Calculated properties

YBiSe3 (yttrium bismuth selenide) (Pnma) was studied in r²SCAN+rVV10, where its unit-cell volume (Z = 4) equals 525.4 Å³ and its volume per atom equals 26.27 Å³.
Within HSE, Al1 B4 P5 (R3m) is found to have a unit cell volume (hexagonal axes, Z = 3) of 394.4 Å³.
Within BLYP, intermetallic HfIr2In (I4/mmm) is found to have a unit cell volume (Z = 2) of 144.4 Å³.
Within r²SCAN, Al1 Li1 O8 Sb4 (P-4b2) is found to have a unit cell volume of 405.2 Å³ and a number of formula units Z of 2.
Within GGA-PBEsol, PdNi (P-6m2) is found to have a volume of the unit cell of 25.51 Å³, a number of atoms in the cell of 2 and a volume per atom of 12.76 Å³.
MnFe2MgN (manganese iron magnesium nitride) (P4/mmm) was studied in MACE-MPA-0 (machine-learned potential), where its conventional cell volume (Z = 1) equals 57.55 Å³.
TmB2C2 (I4/mcm) was studied in r²SCAN, where its unit cell volume equals 196.4 Å³ and its number of atoms in the cell equals 20.
Ti5TaN6 (titanium tantalum nitride) (C2/m) was studied in r²SCAN, where its cell volume equals 232.6 Å³, its number of formula units Z equals 2 and its volume per atom equals 9.690 Å³.